Computed values

1. Al3Ni5 (Cmmm): PBEsol+DMFT Sommerfeld coefficient γ 11.552 mJ/(mol K²)
2. LiCa2RuO6 (I4/m), +1.6% uniaxial strain along [110]: PBEsol+DMFT Sommerfeld coefficient γ 21.33 mJ/(mol K²)
3. IrO4Ru (Pmn2_1), (001) in-plane biaxial strain of -1.2%: PBEsol+DMFT Sommerfeld coefficient γ 11.022 mJ/(mol K²)
4. Te4VZr (P2/m): PBEsol+DMFT Sommerfeld coefficient γ 37.716 mJ/(mol K²)
5. GeRu2SiY (I4mm): PBEsol+DMFT Sommerfeld coefficient γ 5.700 mJ/(mol K²)
6. NSc2TiZn (P4/mmm), under uniaxial strain of -4.5% in the [001] direction, other dimensions fixed: PBEsol+DMFT Sommerfeld coefficient γ 7.555 mJ/(mol K²)
7. CFeY2 (Immm), (001) in-plane biaxial strain of -0.5%: PBEsol+DMFT Sommerfeld coefficient γ 13.388 mJ/(mol K²)
8. WMo2TaO8 (P2/m), +3.38% shear strain between [100] and [001]: PBEsol+DMFT Sommerfeld coefficient γ 19.82 mJ/(mol K²)
9. MoTa4 (R-3m), (0001) facet, 9.4 Å thick: PBEsol+DMFT Sommerfeld coefficient γ 15.490 mJ/(mol K²)
10. InMg3Ni2Rh2 (Fmmm), (100) in-plane biaxial strain of -3%: PBEsol+DMFT Sommerfeld coefficient γ 6.880 mJ/(mol K²)
11. Cd2LaRh (Cmcm), +1% axial strain in the [010] direction: PBEsol+DMFT Sommerfeld coefficient γ 5.808 mJ/(mol K²)
12. AgAs3Ca2Ni4 (P-4m2): PBEsol+DMFT Sommerfeld coefficient γ 19.24 mJ/(mol K²)